aluminum nitride (AlN) by DFT-PBEsol => entropy at 298.15 K 20.88 J/(mol K); vs expt.: standard entropy 20.14 J/(mol K) (hexagonal, 298 K)
cadmium sulfide (CdS) (space group P6_3/mmc) by DFT-PBEsol => entropy at 298.15 K 77.72 J/(mol K); vs expt.: CdS (P63mc): standard entropy 71.1 J/(mol K) (298 K)
NiAs-type PtSn (space group P6_3/mmc) by DFT-PBEsol => entropy at 298.15 K 83.54 J/(mol K)
SrMg2Sb2 (space group P-3m1) by DFT-PBEsol => entropy at 298.15 K 188.20 J/(mol K)
AlB2-type lutetium diboride (LuB2) by DFT-PBEsol => entropy at 298.15 K 50.37 J/(mol K)
beta-tin silicon (Si) by PET-OMAD-S (machine-learned potential) => entropy at 298.15 K 25.83 J/(mol K); vs expt.: Si (diamond, Fd-3m): standard entropy 19 J/(mol K) (298 K)
In2AlN3 (space group P-3m1) by PET-OMAD-S (machine-learned potential) => entropy at 298.15 K 120.12 J/(mol K)
Y2ScAlN4 (space group R-3m) by DFT-PBEsol => entropy at 298.15 K 143.68 J/(mol K)
AlB2-type zirconium diboride (ZrB2), at 5 GPa by DFT-PBEsol => entropy at 298.15 K 34.08 J/(mol K); vs expt.: ZrB2 (P6/mmm) at ambient pressure: standard entropy 35.9 J/(mol K) (298 K)
wurtzite boron nitride (BN) by DFT-PBE => entropy at 298.15 K 6.952 J/(mol K); vs expt.: BN (hexagonal, P63/mmc): standard entropy 14.8 J/(mol K) (298 K)
hexagonal hafnium diboride (HfB2) by PET-OMAD-S (machine-learned potential) => entropy at 298.15 K 46.02 J/(mol K); vs expt.: standard entropy 10.2 cal/(mol K) (298 K)
rhombohedral copper scandium oxide (CuScO2) by DFT-PBEsol => entropy at 298.15 K 88.64 J/(mol K)
beryllium (Be) (space group P6_3/mmc), at 4.5 GPa by DFT-PBEsol => entropy at 298.15 K 8.178 J/(mol K); vs expt.: Be (hcp, P63/mmc) at ambient pressure: standard entropy 9.5 J/(mol K) (298 K)
ordered Cd0.5Zn0.5S (space group P3m1) by PET-OMAD-S (machine-learned potential) => entropy at 298.15 K 66.56 J/(mol K)
SrCu2Se2 (space group I4/mmm) by DFT-PBEsol => entropy at 298.15 K 213.80 J/(mol K)
ordered Zr0.5Ti0.5N (space group R-3m) by DFT-PBEsol => entropy at 298.15 K 34.68 J/(mol K)
ZrMoC2 (space group P-6m2) by DFT-PBEsol => entropy at 298.15 K 66.24 J/(mol K)
WCu (space group P4/nmm) by PET-OMAD-S (machine-learned potential) => entropy at 298.15 K 70.18 J/(mol K)
YScInN3 (space group P3m1) by DFT-PBEsol => entropy at 298.15 K 124.20 J/(mol K), orientationally averaged electronic relative permittivity εr,∞ 9.396, directionally averaged long-wavelength refractive index 3.065
Ga2AlAs3 (space group P3m1) by DFT-PBEsol => entropy at 298.15 K 188.22 J/(mol K)
ordered Ga0.75Al0.25P (space group R3m) by PET-OMAD-S (machine-learned potential) => entropy at 298.15 K 50.90 J/(mol K)
rutile magnesium fluoride (MgF2) by DFT-PBEsol => entropy at 298.15 K 57.66 J/(mol K); vs expt.: standard entropy 57.24 J/(mol K) (sellaite, 298 K)
AuGaO2 (space group P6_3/mmc) by DFT-PBEsol => entropy at 298.15 K 93.52 J/(mol K)
K4HgP2 (space group R-3m) by PET-OMAD-S (machine-learned potential) => entropy at 298.15 K 308.84 J/(mol K)